compound, space group, functional, remark, result
Cs2K2OsO4, #12, DFT-r2SCAN, -, unit-cell volume 397.1 Å³; number of formula units Z 2
ErTl, Pm-3m, SevenNet-0 (machine-learned potential), -, unit-cell volume 53.74 Å³; number of formula units Z 1; volume per atom 26.87 Å³
TiFe2Co2Au, #44, DFT-PBEsol, doubtful, unit-cell volume 148.1 Å³; number of formula units Z 2
CaAuP, #194, MACE-MPA-0 (machine-learned potential), -, unit-cell volume 125.3 Å³; number of atoms in the cell 6